Task: estimate the DFT-r2SCAN result for Cs3RbMg4P4 (I4mm).
Answer: unit-cell volume 688.8 Å³, number of atoms in the cell 24 and volume per atom 28.70 Å³

Q: What does r2SCAN+U+rVV10 give for monoclinic Zr2WO6 (C2/m, No. 12)?
A: The unit-cell volume (18 atoms) is 217.1 Å³ and the volume per atom is 12.06 Å³.

Q: What does PET-OMat-S+D3(BJ) (machine-learned potential) give for orthorhombic Cs2AuCl (Cmcm, No. 63)?
A: The unit-cell volume is 659.1 Å³ and the number of formula units Z is 4.

Q: What does DFT-r2SCAN give for LiFe3PdP12 (R-3)?
A: The unit-cell volume (hexagonal axes, Z = 3) is 719.1 Å³.

Q: What does DFT (LDA) give for ε-InSe?
A: The unit-cell volume is 221.5 Å³ and the number of atoms in the cell is 8.

Task: estimate the PET-OMat-S (machine-learned potential) result for BaN6 (P21/m).
Answer: unit-cell volume (14 atoms) 237.4 Å³ and volume per atom 16.96 Å³

Q: What does LAK give for trigonal CsTa3O6(SeO3)2 (P-3m1, No. 164)?
A: The unit-cell volume (Z = 1) is 284.6 Å³.

Q: What does PET-OMAD-S (machine-learned potential) give for trigonal BaInSnH (P3m1, No. 156)?
A: The unit-cell volume (Z = 1) is 102.4 Å³.

Task: estimate the PET-OMat-S (machine-learned potential) result for monoclinic Fe3CoPt8 (P2/m, No. 10) (remark: not the ground state).
Answer: unit-cell volume (Z = 1) 174.2 Å³ and volume per atom 14.51 Å³

Task: estimate the DFT-PBEsol result for orthorhombic AgAsS (Pnma, No. 62).
Answer: unit-cell volume (Z = 4) 272.1 Å³

Q: What does r2SCAN+U give for KCr2F6 (F222)?
A: The unit-cell volume (72 atoms) is 1231 Å³.

Q: What does r2SCAN+D3(BJ) give for NbSSe (R3m) (remark: doubtful)?
A: The unit-cell volume (hexagonal axes) is 187.2 Å³, the number of atoms in the cell is 9 and the volume per atom is 20.80 Å³.

Q: What does DFT-r2SCAN give for orthorhombic ScNbIr2Sb2 (Pmn2_1, No. 31)?
A: The unit-cell volume (Z = 2) is 244.1 Å³.

Q: What does DFT-r2SCAN give for Si12C10SnGe (Amm2)?
A: The unit-cell volume is 568.7 Å³ and the number of atoms in the cell is 48.

Task: estimate the DFT-PBEsol result for trigonal CdZnO2 (P3m1, No. 156).
Answer: unit-cell volume 55.75 Å³ and number of atoms in the cell 4

Q: What does r2SCAN+U give for RuV2O5 (C2)?
A: The unit-cell volume is 661.8 Å³ and the number of formula units Z is 8.

Task: estimate the PET-OMat-S (machine-learned potential) result for rhombohedral CrSnO3 (R3, No. 146) (remark: not the ground state).
Answer: unit-cell volume (hexagonal axes, 30 atoms) 363.3 Å³ and volume per atom 12.11 Å³

Task: estimate the DFT-r2SCAN result for rhombohedral TaSCl (R3m, No. 160).
Answer: unit-cell volume (hexagonal axes) 180.6 Å³ and number of formula units Z 3

Task: estimate the DFT-r2SCAN result for rhombohedral KCuZr2S4 (R-3m, No. 166).
Answer: unit-cell volume (hexagonal axes, 24 atoms) 469.7 Å³ and volume per atom 19.57 Å³

Q: What does DFT-r2SCAN give for tetragonal ThAgPO (P4/nmm, No. 129)?
A: The unit-cell volume is 139.7 Å³, the number of formula units Z is 2 and the volume per atom is 17.46 Å³.

Task: estimate the rev-vdW-DF2 result for AlC2N3 (Ama2).
Answer: unit-cell volume (24 atoms) 278.9 Å³ and volume per atom 11.62 Å³

Task: estimate the DFT-PBEsol result for orthorhombic ZrPtSi (Pnma, No. 62).
Answer: unit-cell volume (12 atoms) 192.7 Å³ and volume per atom 16.06 Å³

Q: What does DFT-PBEsol give for TiO2 (P3121)?
A: The unit-cell volume (Z = 3) is 177.3 Å³.

Q: What does r2SCAN+D3(BJ) give for trigonal SiH (P-3m1, No. 164)?
A: The unit-cell volume is 63.80 Å³ and the number of formula units Z is 2.

Task: estimate the DFT-PBEsol result for delafossite CuRhO2.
Answer: unit-cell volume (hexagonal axes) 138.2 Å³ and number of atoms in the cell 12

Task: estimate the DFT-r2SCAN result for orthorhombic Rh5Ni3 (Cmmm, No. 65).
Answer: unit-cell volume (Z = 2) 205.3 Å³

Task: estimate the DFT-PBE result for hexagonal LaPtGe (P6_3/mmc, No. 194).
Answer: unit-cell volume 139.4 Å³ and number of atoms in the cell 6

Task: estimate the PET-OMat-S+D3(BJ) (machine-learned potential) result for monoclinic Mg2SnBeSe4 (C2/m, No. 12).
Answer: unit-cell volume (Z = 2) 324.2 Å³

Task: estimate the DFT-r2SCAN result for rhombohedral RuReO6 (R-3, No. 148).
Answer: unit-cell volume (hexagonal axes, 24 atoms) 297.8 Å³ and volume per atom 12.41 Å³

Task: estimate the DFT-r2SCAN result for tetragonal Al2AsP (P-4m2, No. 115).
Answer: unit-cell volume (4 atoms) 86.72 Å³

Task: estimate the PET-OMat-S+D3(BJ) (machine-learned potential) result for monoclinic Cd5Zn2STe6 (Cm, No. 8).
Answer: unit-cell volume 873.3 Å³, number of formula units Z 2 and volume per atom 31.19 Å³

Task: estimate the DFT-PBEsol result for orthorhombic OsSnO (Pmn2_1, No. 31).
Answer: unit-cell volume 93.31 Å³ and number of atoms in the cell 6